DFT results

Q: What does GFN1-xTB (tight binding) give for InGa3P3As (R3m) ((0001)-plane biaxial strain: -1%)?
A: The lowest optical-branch frequency at the BZ center (negative for an imaginary mode) is 33.13 1/cm.

Q: What does r²SCAN+rVV10 give for C9H14Br4 (P-1)?
A: The energy above the convex hull is 92 meV atom⁻¹, the cohesive energy of the solid is 4.11 eV per atom and the theoretical density is 2.46 g/cm³.